Task: estimate the r2SCAN + SOC result for electrons as charge carriers in PtK₂C₂ (No. 164) (remark: The undoped crystal's own electrons and holes change the coefficient by 10 μV/K or more up to 10¹⁸ per cm³ at 600 K and up to 10¹⁹ at 900 K, and the second set's often at heavier doping and lower temperature too. Those values hang on the gap, and on giving electrons and holes the same relaxation time. r2SCAN usually makes a gap too narrow. HSE06 gives these bands a gap of 1.32 eV).
Answer: Seebeck coefficient S at room temperature and doping concentration 1e+18 cm⁻³ -471 μV K⁻¹, Seebeck coefficient S at room temperature and doping concentration 1e+19 cm⁻³ -277 μV K⁻¹, Seebeck coefficient S at room temperature and doping concentration 1e+20 cm⁻³ -110 μV K⁻¹ and Seebeck coefficient S at room temperature and doping concentration 1e+21 cm⁻³ -31 μV K⁻¹

Q: What does DFT-r2SCAN give for NbCa₂Li₃O₆ (No. 12)?
A: The electron density-of-states effective mass is 4.1 mₑ, the effective conduction band density of states (300 K) is 2.1e+20 cm^-3, the splitting between the lowest and second-lowest conduction bands is 0.10 eV, the effective hole mass is 2.8 mₑ, the hole density-of-states effective mass is 6.9 mₑ and the valence-band effective DOS at room temperature is 4.6e+20 cm^-3.

Task: estimate the r2SCAN with HSE06 band edges result for the interface between Sc₅Si₃ and Si (111), with interfacial P (remark: this method failed its lab check).
Answer: ΦBn 0.27 eV and ΦBp 0.85 eV

Q: What does DFT-r2SCAN give for Ti₆Ge₅ (No. 72)?
A: The Ti-projected ⟨ωph⟩ is 225 cm⁻¹ and the Ge-projected ⟨ωph⟩ is 179 cm⁻¹.

Task: estimate the DFT-r2SCAN result for TaHf₄N₄ (No. 87).
Answer: Drude plasma frequency 3.71 eV, rms Fermi velocity ⟨v_F²⟩^(1/2) 5.00 ×10⁵ m/s, figure of merit ρ0λ 19.9 ×10⁻¹⁶ Ω m², ħω_p,min 2.90 eV, Drude plasma energy (maximum over directions) 4.05 eV and figure of merit ρλ along the optimal transport axis 16.6 ×10⁻¹⁶ Ω m²

Q: What does r2SCAN+rVV10 give for Sr₆PN₂Cl₃ (No. 12)?
A: The mean atomic volume is 25 Å³ per atom.

Q: What does r2SCAN+rVV10 give for MnSb4S7 (C2/m)?
A: The paramagnetic Curie temperature θp is -90 K.

Task: estimate the DFT-r2SCAN result for ZnPtIrTi (No. 216).
Answer: lightness (L*) 74, CIELAB red-green coordinate a* 5, b* coordinate in CIELAB colour space 2 and C*ab 6